## HfSbAs (P4/nmm)
r2SCAN results
E_above_hull: 130 meV/atom
cohesive energy (E_coh): 4.56 eV atom⁻¹
electronic density of states at the Fermi level N(E_F): 0.43 per eV per atom
γ_band: 3.03 mJ/(mol K²)
mass density: 9.80 g cm⁻³
formation enthalpy with spin-orbit coupling: -0.640 eV atom⁻¹

## Ti₂Ge (No. 139)
PBEsol+DMFT results
linear specific heat coefficient γ: 4.959 mJ/(mol K²)